Calculated properties

At the r²SCAN level, Cs2Hg2F7 (#2) shows a 5p-projected electron count per Cs site in the occupied bands of 6.0, a normalized first moment of the occupied Cs 5p projected density of states about the VBM of -5.61 eV, a 5d-projected electron count per Hg site in the occupied bands of 9.7, a normalized first moment of the occupied Hg 5d projected density of states about the VBM of -4.74 eV, a 2p-projected electron count per F site in the occupied bands of 5.7 and a normalized first moment of the occupied F 2p projected density of states about the VBM of -2.44 eV.
At the r2SCAN+rVV10 level, C10H15N3O5 (#4) shows a 2p-projected electron count per C site in the occupied bands of 2.5, a normalized first moment of the occupied C 2p projected density of states about the VBM of -5.52 eV, a 1s-projected electron count per H site in the occupied bands of 0.6, a normalized first moment of the occupied H 1s projected density of states about the VBM of -5.73 eV, a 2p-projected electron count per O site in the occupied bands of 4.7 and a normalized first moment of the occupied O 2p projected density of states about the VBM of -3.54 eV.
At the r2SCAN+rVV10 level, C16H17NO4 (#4) shows a 2p-projected electron count per N site in the occupied bands of 3.8 and a normalized first moment of the occupied N 2p projected density of states about the VBM of -5.14 eV.
According to r²SCAN, Ca2NiRhZn (Imm2) has a 3d-projected electron count per Ni site in the occupied bands of 9.1, a centroid of the occupied Ni 3d PDOS (E_F = 0) of -1.37 eV, a 4d-projected electron count per Rh site in the occupied bands of 8.9, a centroid of the occupied Rh 4d PDOS (E_F = 0) of -2.02 eV, a 3d-projected electron count per Zn site in the occupied bands of 10 and a centroid of the occupied Zn 3d PDOS (E_F = 0) of -7.14 eV.
According to r2SCAN+rVV10, FrK2Ag3As2 (#166) has a 4p-projected electron count per As site in the occupied bands of 4.4 and a normalized first moment of the occupied As 4p projected density of states about the VBM of -1.43 eV.
According to r²SCAN, Sr2Mg4GaSn3 (P-4m2) has a 5p-projected electron count per Sn site in the occupied bands of 4.1 and a centroid of the occupied Sn 5p PDOS (E_F = 0) of -1.94 eV.
At the r²SCAN level, LaScNi2 (#38) shows a 3d-projected electron count per Ni site in the occupied bands of 8.9 and a centroid of the occupied Ni 3d PDOS (E_F = 0) of -1.88 eV.
According to r²SCAN, BaSr3Sn4O12 (#6) has a 5p-projected electron count per Ba site in the occupied bands of 5.9, a normalized first moment of the occupied Ba 5p projected density of states about the VBM of -9.98 eV, a 5s-projected electron count per Sn site in the occupied bands of 0.6, a normalized first moment of the occupied Sn 5s projected density of states about the VBM of -6.55 eV, a 5p-projected electron count per Sn site in the occupied bands of 0.9 and a normalized first moment of the occupied Sn 5p projected density of states about the VBM of -3.69 eV.
At the r²SCAN level, NdHo3S6 (P21/m) shows a 5d-projected electron count per Nd site in the occupied bands of 1.8, a 5d-projected electron count per Ho site in the occupied bands of 1.8, a 3p-projected electron count per S site in the occupied bands of 4.7 and a normalized first moment of the occupied S 3p projected density of states about the VBM of -2.19 eV.
At the r2SCAN+U level, Fe2(O2)F5 (Imma) shows a 3d-projected electron count per Fe site in the occupied bands of 5.7, a normalized first moment of the occupied Fe 3d projected density of states about the VBM of -6.62 eV, a 2p-projected electron count per O site in the occupied bands of 3.9, a normalized first moment of the occupied O 2p projected density of states about the VBM of -6.02 eV, a 2p-projected electron count per F site in the occupied bands of 5.7 and a normalized first moment of the occupied F 2p projected density of states about the VBM of -5.15 eV.
According to r²SCAN, pyrochlore Tb2Ru2O7 has a 5d-projected electron count per Tb site in the occupied bands of 1.2, a normalized first moment of the occupied Tb 5d projected density of states about the VBM of -4.71 eV, a 4d-projected electron count per Ru site in the occupied bands of 5.9, a normalized first moment of the occupied Ru 4d projected density of states about the VBM of -3.59 eV, a 2p-projected electron count per O site in the occupied bands of 4.9 and a normalized first moment of the occupied O 2p projected density of states about the VBM of -4.28 eV.
At the r2SCAN+U level, K4U3NbO12 (#229) shows a 4d-projected electron count per Nb site in the occupied bands of 2.5, a normalized first moment of the occupied Nb 4d projected density of states about the VBM of -3.89 eV, a 2p-projected electron count per O site in the occupied bands of 4.7 and a normalized first moment of the occupied O 2p projected density of states about the VBM of -2.78 eV.
According to r²SCAN, Mn2NiSi (#119) has a 3d-projected electron count per Mn site in the occupied bands of 5.7, a centroid of the occupied Mn 3d PDOS (E_F = 0) of -3.25 eV, a 3d-projected electron count per Ni site in the occupied bands of 8.9, a centroid of the occupied Ni 3d PDOS (E_F = 0) of -2.41 eV, a 3p-projected electron count per Si site in the occupied bands of 3.4 and a centroid of the occupied Si 3p PDOS (E_F = 0) of -4.54 eV.
At the r²SCAN level, CuAsSe2 (#33) shows a 3d-projected electron count per Cu site in the occupied bands of 9.7, a normalized first moment of the occupied Cu 3d projected density of states about the VBM of -2.19 eV, a 4s-projected electron count per As site in the occupied bands of 1.9, a normalized first moment of the occupied As 4s projected density of states about the VBM of -10.91 eV, a 4p-projected electron count per As site in the occupied bands of 2.8 and a 4p-projected electron count per Se site in the occupied bands of 4.5.
At the r²SCAN level, Ta9NbO25 (I-4) shows a 5d-projected electron count per Ta site in the occupied bands of 2.3, a normalized first moment of the occupied Ta 5d projected density of states about the VBM of -3.73 eV, a 4d-projected electron count per Nb site in the occupied bands of 2.6, a normalized first moment of the occupied Nb 4d projected density of states about the VBM of -3.33 eV, a 2p-projected electron count per O site in the occupied bands of 4.9 and a normalized first moment of the occupied O 2p projected density of states about the VBM of -2.41 eV.
At the r²SCAN level, Ce6TiSi2S14 (#143) shows a 5d-projected electron count per Ce site in the occupied bands of 1.7, a 4f-projected electron count per Ce site in the occupied bands of 1.2, a normalized first moment of the occupied Ce 4f projected density of states about the VBM of -0.49 eV, a 3d-projected electron count per Ti site in the occupied bands of 2.7, a normalized first moment of the occupied Ti 3d projected density of states about the VBM of -2.15 eV and a 3p-projected electron count per Si site in the occupied bands of 2.1.
According to r²SCAN, TiCoAs (#62) has a 3d-projected electron count per Ti site in the occupied bands of 3.0, a centroid of the occupied Ti 3d PDOS (E_F = 0) of -2.32 eV, a 3d-projected electron count per Co site in the occupied bands of 8.0, a centroid of the occupied Co 3d PDOS (E_F = 0) of -1.93 eV, a 4s-projected electron count per As site in the occupied bands of 1.5 and a centroid of the occupied As 4s PDOS (E_F = 0) of -12.73 eV.
At the r²SCAN level, TiPtGa (Cm) shows a 4p-projected electron count per Ga site in the occupied bands of 2.5 and a normalized first moment of the occupied Ga 4p projected density of states about the VBM of -3.14 eV.
According to r²SCAN, Ru6PdP4 (#187) has a 4d-projected electron count per Ru site in the occupied bands of 7.3, a centroid of the occupied Ru 4d PDOS (E_F = 0) of -2.75 eV, a 4d-projected electron count per Pd site in the occupied bands of 9.3, a centroid of the occupied Pd 4d PDOS (E_F = 0) of -2.33 eV, a 3p-projected electron count per P site in the occupied bands of 3.3 and a centroid of the occupied P 3p PDOS (E_F = 0) of -5.14 eV.
At the r²SCAN level, Na2Cr2SiS6 (#12) shows a 3d-projected electron count per Cr site in the occupied bands of 4.7, a normalized first moment of the occupied Cr 3d projected density of states about the VBM of -1.80 eV, a 3p-projected electron count per Si site in the occupied bands of 2.2, a 3p-projected electron count per S site in the occupied bands of 4.8 and a normalized first moment of the occupied S 3p projected density of states about the VBM of -2.58 eV.
According to r²SCAN, BiMgO3 (P21/c) has a 6s-projected electron count per Bi site in the occupied bands of 1.4, a normalized first moment of the occupied Bi 6s projected density of states about the VBM of -8.87 eV, a 6p-projected electron count per Bi site in the occupied bands of 1.2, a normalized first moment of the occupied Bi 6p projected density of states about the VBM of -4.31 eV, a 2p-projected electron count per O site in the occupied bands of 5.1 and a normalized first moment of the occupied O 2p projected density of states about the VBM of -2.75 eV.
At the r²SCAN level, CeZr2N4 (#166) shows a 5d-projected electron count per Ce site in the occupied bands of 1.7, a normalized first moment of the occupied Ce 5d projected density of states about the VBM of -2.59 eV, a 4f-projected electron count per Ce site in the occupied bands of 1.0, a normalized first moment of the occupied Ce 4f projected density of states about the VBM of -1.25 eV, a 4d-projected electron count per Zr site in the occupied bands of 2.0 and a normalized first moment of the occupied Zr 4d projected density of states about the VBM of -3.22 eV.
According to r2SCAN+rVV10, In2HfF6 (#164) has a 2p-projected electron count per F site in the occupied bands of 5.5 and a normalized first moment of the occupied F 2p projected density of states about the VBM of -6.20 eV.
According to r²SCAN, Ag2Au6Sn (#12) has a 4d-projected electron count per Ag site in the occupied bands of 9.9, a centroid of the occupied Ag 4d PDOS (E_F = 0) of -4.55 eV, a 5d-projected electron count per Au site in the occupied bands of 9.8, a centroid of the occupied Au 5d PDOS (E_F = 0) of -4.45 eV, a 5s-projected electron count per Sn site in the occupied bands of 1.7 and a centroid of the occupied Sn 5s PDOS (E_F = 0) of -7.46 eV.